Simulation summary

Q: What does r²SCAN give for V5Ru6Pt intermetallic [Immm]?
A: The hull distance is 71 meV atom⁻¹, the cohesive energy per atom is 5.86 eV per atom, the total DOS at the Fermi energy is 0.76 per eV per atom, the bare Sommerfeld coefficient is 21.5 mJ/(mol K²), the calculated density is 10.76 g/cm³ and the formation energy E_f calculated with spin–orbit coupling (SOC) is -0.291 eV per atom.

Q: What does GGA-PBEsol give for beryllium copper gallium selenide (BeCuGaSe3) [Cm]?
A: The lowest zone-center optical phonon frequency (negative if imaginary) is 65.77 cm⁻¹, the average linear thermal expansion coefficient at 300 K is 7.593 ppm/°C, the Grüneisen coefficient at a temperature of 300 K is 0.890, the constant-pressure heat capacity at 300 K is 135.42 J/(mol K) and the standard entropy at 298.15 K is 189.54 J/(mol K).

Q: What does r²SCAN give for non-crystalline FeAlSiB (atomic ratio Fe:Al:Si:B = 60:19:7:14) (remark: a learned potential made the glass)?
A: The phonon entropy at 300 K is 2.92 k_B per atom and the ZPE is 49.9 meV atom⁻¹.

Q: What does r2SCAN, harmonic, at constant volume give for Al9 B1 Ca1 O18 Ti1 [P63/m] (element: Ca)?
A: The C_v (r2SCAN, harmonic, T = 298 K) is 477 J/(mol K).

Task: estimate the PBEsol+DMFT result for Sc2CoAs [Amm2] (-1.2% biaxial strain in the (010) plane).
Answer: γ 10.476 mJ/(mol K²)

Q: What does r²SCAN give for Sc5CoRu4 [P4/mmm]?
A: The hull distance is 7 meV atom⁻¹, the cohesive energy per atom is 5.52 eV per atom, the total DOS at the Fermi energy is 0.62 per eV per atom, the bare Sommerfeld coefficient is 14.5 mJ/(mol K²) and the calculated density is 7.08 g/cm³.

Task: estimate the r²SCAN result for La3AlVS7 [P63].
Answer: molar heat capacity at constant volume at 50 K 67 J/(mol K), molar heat capacity at constant volume at 100 K 160 J/(mol K), molar heat capacity at constant volume at 200 K 244 J/(mol K), molar heat capacity at constant volume at 298 K 271 J/(mol K), molar heat capacity at constant volume at 600 K 292 J/(mol K) and molar heat capacity at constant volume at 1000 K 296 J/(mol K)

Task: estimate the r²SCAN result for FeRuIrGa intermetallic [F-43m].
Answer: hull distance 0.0 meV atom⁻¹, cohesive energy per atom 5.58 eV per atom, total DOS at the Fermi energy 0.36 per eV per atom, bare Sommerfeld coefficient 3.44 mJ/(mol K²), calculated density 12.95 g/cm³ and formation energy E_f calculated with spin–orbit coupling (SOC) -0.336 eV per atom

Task: estimate the PBEsol+DMFT result for VPd7 intermetallic [I4/mmm].
Answer: γ 16.432 mJ/(mol K²)

Task: estimate the r²SCAN result for Nb5In intermetallic [P4/mmm].
Answer: hull distance 15 meV atom⁻¹, cohesive energy per atom 5.80 eV per atom, total DOS at the Fermi energy 0.74 per eV per atom, bare Sommerfeld coefficient 10.50 mJ/(mol K²) and calculated density 8.63 g/cm³

Q: What does r2SCAN, harmonic give for Zr2RhAu3 intermetallic [P4mm]?
A: The ω_upper/ω_lower of the lowest phonon gap (r2SCAN, 1 if none) is 1, the vibrational zero-point energy at the r²SCAN level is 22.0 meV atom⁻¹ and the r2SCAN phonon entropy S_ph(298 K) is 250.2 J/(mol K).

Task: estimate the r²SCAN result for zirconium zinc oxide (Zr4Zn2O) [C2/m].
Answer: hull distance 26 meV atom⁻¹, cohesive energy per atom 5.10 eV per atom, total DOS at the Fermi energy 0.87 per eV per atom, bare Sommerfeld coefficient 14.42 mJ/(mol K²) and calculated density 6.92 g/cm³

Q: What does r²SCAN give for ScMn2Sn2 intermetallic [I4/mmm]?
A: The hull distance is 163 meV atom⁻¹, the cohesive energy per atom is 3.55 eV per atom, the total DOS at the Fermi energy is 0.48 per eV per atom, the bare Sommerfeld coefficient is 5.60 mJ/(mol K²), the calculated density is 6.11 g/cm³ and the formation energy E_f calculated with spin–orbit coupling (SOC) is -0.151 eV per atom.

Q: What does r²SCAN give for calcium palladium germanide (CaPd4Ge2) [P42/mnm]?
A: The hull distance is 8 meV atom⁻¹, the cohesive energy per atom is 4.43 eV per atom, the total DOS at the Fermi energy is 0.53 per eV per atom, the bare Sommerfeld coefficient is 8.75 mJ/(mol K²) and the calculated density is 8.44 g/cm³.

Task: estimate the r2SCAN+U result for GeVO4 [I-4].
Answer: molar heat capacity at constant volume at 50 K 22.8 J/(mol K), molar heat capacity at constant volume at 100 K 48.6 J/(mol K), molar heat capacity at constant volume at 200 K 84.6 J/(mol K), molar heat capacity at constant volume at 298 K 106.8 J/(mol K), molar heat capacity at constant volume at 600 K 134.4 J/(mol K) and molar heat capacity at constant volume at 1000 K 143.4 J/(mol K)

Q: What does r2SCAN+U give for cesium zinc vanadium fluoride (Cs2ZnV3F12) [R-3m]?
A: The hull distance is 4 meV atom⁻¹, the total DOS at the Fermi energy is 0.26 per eV per atom, the bare Sommerfeld coefficient is 11.2 mJ/(mol K²) and the calculated density is 4.13 g/cm³.